When Co3CuAl4 (space group P2/m) is calculated with GGA-PBEsol, the cell volume (Z = 1) is 94.92 Å³ and the volume per atom is 11.87 Å³.

When SrMgInZn (space group R3m) is calculated with r²SCAN, the cell volume (hexagonal axes) is 331.7 Å³ and the number of atoms in the cell is 12.

We ran LDA on NaAsS2 (space group C2/c) and found that its cell volume (Z = 4) is 328.0 Å³ and its volume per atom is 20.50 Å³.

When lead diiodide (PbI2) (space group Pnma) is calculated with HSE, the cell volume is 566.1 Å³ and the number of formula units Z is 4.

We ran r²SCAN on La3Zn2Si (space group Cmmm) and found that its cell volume (12 atoms) is 315.5 Å³.

When CsCl-type YRh is calculated with r²SCAN, the cell volume (2 atoms) is 39.86 Å³ and the volume per atom is 19.93 Å³.

When LaLu3O6 (space group R3) is calculated with GGA-PBEsol, the cell volume (hexagonal axes, Z = 3) is 424.7 Å³ and the volume per atom is 14.16 Å³.

We ran r²SCAN on Li6SrPb2O6 (space group R-3) and found that its cell volume (hexagonal axes, Z = 3) is 557.1 Å³ and its volume per atom is 12.38 Å³.

When YGaN2 (space group P3m1) is calculated with MACE-MPA-0 (machine-learned potential), the cell volume (4 atoms) is 61.35 Å³.

When ZrTiAs2Te2 (space group Imm2) is calculated with r²SCAN, the cell volume is 260.6 Å³ and the number of formula units Z is 2.

When NiAl2Cr3S8 (space group R3m) is calculated with r²SCAN, the cell volume (hexagonal axes) is 728.3 Å³ and the number of atoms in the cell is 42.

We ran GGA-PBE on La3AlB (space group Pm-3m) and found that its cell volume (Z = 1) is 148.3 Å³.

When TlFeSbF6 (space group P1) is calculated with r2SCAN+U, the cell volume is 153.5 Å³ and the number of atoms in the cell is 9.

When Ta4Ge3 (space group C2/m) is calculated with LDA, the cell volume (Z = 2) is 238.2 Å³ and the volume per atom is 17.02 Å³.

We ran GGA-PBEsol on Sr4MgSe5 (space group I4/mmm) and found that its cell volume is 564.4 Å³, its number of formula units Z is 2 and its volume per atom is 28.22 Å³.

We ran r²SCAN on Co3ZnGa2 (space group P4/mmm) and found that its cell volume is 68.69 Å³, its number of formula units Z is 1 and its volume per atom is 11.45 Å³.

When Y3Zn2Ga (space group P-3m1) is calculated with BEEF-vdW, the cell volume (Z = 1) is 138.2 Å³.

We ran GGA-PBEsol on MoW3 (space group Fm-3m) and found that its cell volume is 250.0 Å³ and its number of formula units Z is 4.

When MgBi2O4 (space group C2/m) is calculated with MACE-MPA-0 (machine-learned potential), the cell volume (14 atoms) is 220.0 Å³.

When Fe2SeTe (space group Pmmn) is calculated with GGA-PBEsol, the cell volume is 127.6 Å³, the number of formula units Z is 2 and the volume per atom is 15.95 Å³.

We ran r²SCAN on ScHf4Ga4Sb (space group Pmmn) and found that its cell volume (20 atoms) is 395.6 Å³.

When Ca6SnSiNF (space group F-43m) is calculated with HSE, the cell volume is 911.1 Å³, the number of atoms in the cell is 40 and the volume per atom is 22.78 Å³.

When Ag5Cu3HP4O16 (space group C2/c) is calculated with r2SCAN+U, the cell volume is 1378 Å³ and the number of formula units Z is 4.

When Cs6MgGe6Si2 (space group Fmm2) is calculated with HSE, the cell volume (180 atoms) is 6820 Å³.

We ran MACE-MPA-0 (machine-learned potential) on Li3CrO3H3 (space group R3) and found that its cell volume (hexagonal axes) is 298.2 Å³ and its number of atoms in the cell is 30.

We ran GGA-PBEsol on CaAgAuSiTe3Se (space group P1) and found that its cell volume (8 atoms) is 223.6 Å³.

When Sc2Pt9Ga (space group P4/mmm) is calculated with HSE, the cell volume is 184.5 Å³ and the number of atoms in the cell is 12.

We ran MS2 on antifluorite Rb2S (space group Fm-3m) and found that its cell volume (Z = 4) is 465.9 Å³.

We ran PET-OMat-S (machine-learned potential) on K3RbNa4S4 (space group P-43m) and found that its cell volume is 364.9 Å³ and its number of formula units Z is 1.

When BaPdCl4 (space group P42/mmc) is calculated with r2SCAN+rVV10, the cell volume is 375.0 Å³ and the number of formula units Z is 2.

When SrRu2Ga5 (space group Immm) is calculated with HSE12s, the cell volume is 297.6 Å³, the number of formula units Z is 2 and the volume per atom is 18.60 Å³.

When Th4Cr2Co2Si6CSe2 (space group I4/mmm) is calculated with r²SCAN, the cell volume is 616.1 Å³ and the number of formula units Z is 2.